* La3Ni4In7 in C2/m: r²SCAN avg. Bader vol. (La) 22.8 Å3, avg. Bader vol. (Ni) 18.4 Å3, avg. Bader vol. (In) 23.1 Å3
* Y6CrTe2 in P-62m: r²SCAN+rVV10 avg. Bader vol. (Y) 21.7 Å3, avg. Bader vol. (Cr) 38.4 Å3, avg. Bader vol. (Te) 40.7 Å3
* BaMg2Ga3 in Cmcm: r²SCAN avg. Bader vol. (Ba) 28.5 Å3, avg. Bader vol. (Mg) 8.7 Å3, avg. Bader vol. (Ga) 33.5 Å3
* MgZrSe3 in P21/m: r²SCAN+rVV10 avg. Bader vol. (Mg) 6.1 Å3, avg. Bader vol. (Zr) 13.4 Å3, avg. Bader vol. (Se) 33.6 Å3
* Rb5IBr4 in Immm: r²SCAN+rVV10 avg. Bader vol. (Rb) 30.0 Å3, avg. Bader vol. (I) 60.8 Å3, avg. Bader vol. (Br) 49.8 Å3
* NiPdSi2 in P2_1/m: r²SCAN avg. Bader vol. (Ni) 12.2 Å3, avg. Bader vol. (Pd) 16.7 Å3, avg. Bader vol. (Si) 12.3 Å3
* RbAgSO4 in P31c: r²SCAN avg. Bader vol. (Rb) 26.2 Å3, avg. Bader vol. (Ag) 22.5 Å3, avg. Bader vol. (S) 3.6 Å3, avg. Bader vol. (O) 16.2 Å3
* Tl4Ta2Se11 in P-1: r²SCAN+rVV10 avg. Bader vol. (Tl) 29.8 Å3, avg. Bader vol. (Ta) 13.1 Å3, avg. Bader vol. (Se) 30.3 Å3